Computed values

- tetragonal NiAu₂Zn (P4mm): r2SCAN distance to the convex hull 50 meV per atom, cohesive energy per atom 3.33 eV/atom, D(EF) 0.42 per eV per atom, band value of the electronic specific heat coefficient 3.96 mJ/(mol K²), mass per unit volume 14.69 g/cc, DFT+SOC formation energy -0.098 eV/atom
- triclinic FeRh₂Se₄ (P1̄): PBEsol+DMFT electronic specific heat coefficient 35.763 mJ/(mol K²)
- monoclinic NbRh (P2/m): r2SCAN distance to the convex hull 18 meV per atom, cohesive energy per atom 6.37 eV/atom, D(EF) 0.97 per eV per atom, band value of the electronic specific heat coefficient 4.60 mJ/(mol K²), mass per unit volume 10.37 g/cc
- cubic Rh₂CuBi (Fm3̄m): r2SCAN distance to the convex hull 102 meV per atom, cohesive energy per atom 4.26 eV/atom, D(EF) 0.76 per eV per atom, band value of the electronic specific heat coefficient 7.20 mJ/(mol K²), mass per unit volume 12.68 g/cc, DFT+SOC formation energy 0.061 eV/atom
- trigonal PtSeS (P3m1): r2SCAN+rVV10 heat capacity at 50 K and constant volume 15.0 J/(mol K), heat capacity at 100 K and constant volume 38.7 J/(mol K), heat capacity at 200 K and constant volume 61.2 J/(mol K), heat capacity at 298 K and constant volume 68.1 J/(mol K), heat capacity at 600 K and constant volume 73.2 J/(mol K), heat capacity at 1000 K and constant volume 74.1 J/(mol K)
- orthorhombic Y₂CoRu₃P₄ (C222), +2% biaxial strain in the (001) plane: PBEsol+DMFT electronic specific heat coefficient 22.04 mJ/(mol K²)
- 69.5Ta₂O₅-16.9ZrO₂-13.6SiO₂ glass (mol%): r2SCAN+rVV10 (remark: a learned potential made the glass) vibrational entropy (300 K) 2.42 k_B per atom, zero-point vibrational energy (ZPVE) 73.5 meV per atom
- Tutton salt Cs₂Mn(SO₄)₂·6H₂O: r2SCAN+U vibrational entropy at 50 K 81 J/(mol K), vibrational entropy at 100 K 198 J/(mol K), vibrational entropy at 200 K 391 J/(mol K), vibrational entropy at 298 K 539 J/(mol K), vibrational entropy at 600 K 884 J/(mol K), vibrational entropy at 1000 K 1194 J/(mol K)